Computed values

r2SCAN + SOC predicts that orthorhombic potassium rhodanide has an energy separation of the spin-split valence bands of 0.00 meV, a linear spin-splitting coefficient for holes of 0.00 eV Å, a conduction-band spin splitting of 0.00 meV and a spin-splitting coefficient α for conduction electrons of 0.00 eV Å.
r2SCAN + SOC predicts that NpCa2NaO6 (R3, #146) has an energy separation of the spin-split valence bands of 48 meV, a linear spin-splitting coefficient for holes of 0.23 eV Å and a conduction-band spin splitting of 32 meV.